Simulation summary

At the DFT-r2SCAN level, GaCd2Ca3 in #164 shows a real dielectric function ε_1(633 nm) of -6.3 and a dielectric loss factor ε″ at 633 nm wavelength of 10. According to DFT-PBEsol, a neutral missing palladium atom (site 1 of 4) in Pd9Fe2Nb in #123 (periodic cell with 48 atoms) (remark: not the ground state) has an avg. 1NN radial relaxation around the defect (+ outward, − inward) of -0.056 Å and a maximum atomic displacement in the host lattice of 0.060 Å. At the PBE0 level, O on N's site next to Ti on Al's site in wurtzite AlN in P63mc shows a (2+/+) thermodynamic transition level above the valence band edge of 2.87 eV, a (+/0) thermodynamic transition level above the valence band edge of 4.42 eV and a (0/−) thermodynamic transition level above the valence band edge of 5.67 eV. According to DFT-HSE06, Zn3Cd2MgS6 in #156 has a calculated E_g^dir of 2.682 eV. According to DFT-r2SCAN, Zr3Sr4O10 in #139 (remark: has imaginary modes) has a softest phonon mode frequency (negative if unstable) of -176 cm^-1 and a highest phonon frequency ω_max of 851 cm^-1. At the DD-RSH-CAM level, a carbon atom occupying an arsenic lattice site in IrRhTi2As2 in #6 (Wyckoff 1b, (x, y, z) = (0.12, 0.5, 0.88)) (remark: further charges may be stable) shows a (+/−) thermodynamic transition level above the valence band edge of 0.25 eV and a (+/−) thermodynamic transition level below the conduction band edge of 1.31 eV. At the DFT-HSE06 level, CdBaPF in #129 shows a calculated direct gap E_g^dir of 1.86 eV, a mass per unit volume of 5.52 g/cm^3 and a ΔE vs. competing phases of 7 meV/atom. According to DFT-r2SCAN, the (101) surface of La4Cu3Sb8 in I-42m has a specific surface energy of 0.73 J m⁻². According to DFT-r2SCAN, Ba3La2C5O15F2 in #12 (at a temperature of 300 K) has a median velocity of the phonons responsible for heat conduction of 2.3 km s⁻¹. At the r2SCAN with HSE06 band edges level, a missing copper atom in wurtz-stannite MgCu2SiSe4 (under the most favorable growth conditions for the defect) shows a defect formation energy at mid-gap of -0.02 eV. According to r2SCAN+rVV10, Ce2LaRb3Te6 in #12 has a 4f-projected electron count per Ce site in the occupied bands of 1.2, an occupied Ce 4f band center relative to the valence band maximum of -0.15 eV, a 5s-projected electron count per Te site in the occupied bands of 1.7, an occupied Te 5s band center relative to the valence band maximum of -10.33 eV, a 5p-projected electron count per Te site in the occupied bands of 4.8 and an occupied Te 5p band center relative to the valence band maximum of -1.97 eV. According to DFT-r2SCAN, La2Pd6Sb3 in P-62m has a mean interband ε″ (800–2500 nm) of 36. At the DFT-r2SCAN level, W2Ta5 in #166 shows a Ta–W nearest-neighbor distance of 2.72 Å. According to r2SCAN+rVV10, a calcium bromide (100) (Pnnm)/zinc tin arsenide (110) (I-42d) junction has a work of separation W_sep of 0.46 J m⁻², a shortest interatomic distance across the interface of 2.62 Å and a dipole potential step across the interface of 0.82 eV. According to DFT-r2SCAN, AuRhCa4 in #15 has an electric field gradient (EFG) V_zz at rhodium nuclei of -10.8 ×10²¹ V/m² and an asymmetry parameter η of the Rh EFG tensor of 0.29. At the r2SCAN with HSE06 band edges level, the lithium interstitial in palladium sulfate (PdSO4) in #15 (remark: further charges may be stable) shows an E_ZPL (hole capture, initial charge 0) of 1.90 eV, a relaxation energy for hole capture in charge state 0 of 0.57 eV, an average phonon energy for hole capture in charge state 0 of 77 meV, a lower bound on the electron–phonon coupling strength (Huang–Rhys S) for hole capture at defect charge 0 of 7.4, a classical energy barrier for hole capture by multiphonon emission at charge 0 of 0.77 eV and an emission maximum assuming radiative hole capture by a center of charge 0 of 1.33 eV. At the DFT-r2SCAN level, LiNpF5 in C2/c shows a net magnetic moment μ of 0.00 μB per atom. At the DFT-r2SCAN level, SnRh2U2 in #127 shows a 6d-projected electron count per U site in the occupied bands of 2.7, a normalized first moment of the occupied U 6d projected density of states about E_F of -2.93 eV, a 5f-projected electron count per U site in the occupied bands of 2.9, a normalized first moment of the occupied U 5f projected density of states about E_F of -0.89 eV, a 4d-projected electron count per Rh site in the occupied bands of 8.2 and a normalized first moment of the occupied Rh 4d projected density of states about E_F of -3.05 eV. According to DFT-HSE06, silver nitrate (AgNO3) in #167 (+1.5% shear deformation between [0001] and [11-20]) has a calculated E_g^dir of 3.459 eV. According to DFT-r2SCAN, Ga3PtZr3 in #12 has a Pt–Ga nearest-neighbor distance of 2.49 Å, a distance between nearest gallium atoms of 2.52 Å and a Zr–Ga nearest-neighbor distance of 2.82 Å. At the DFT-r2SCAN level, Al2BiLaO6 (130) in #44 (half a layer of LaO termination above O) shows an energy of occupied surface states above the valence band maximum of 0.23 eV, an unoccupied surface-state position below the conduction band edge of 0.22 eV and a tensile surface stress τ averaged over in-plane directions of 1.1 N/m. At the DFT-r2SCAN level, NiHfSi in #62 shows a net magnetic moment μ of 0.00 μB per atom. At the DFT-r2SCAN level, MgAl2SnN4 in I-42m shows a net magnetic moment μ of 0.00 μB per atom. According to DFT-r2SCAN, SnCoSc in #129 has an electric field gradient (EFG) V_zz at scandium nuclei of -0.22 ×10²¹ V/m², an asymmetry parameter η of the Sc EFG tensor of 0.33, a magnitude of C_Q(Sc) of 1.15 MHz, a max. NQR freq. (Sc) of 0.244 MHz, an electric field gradient (EFG) V_zz at cobalt nuclei of 1.98 ×10²¹ V/m² and an asymmetry parameter η of the Co EFG tensor of 0.88.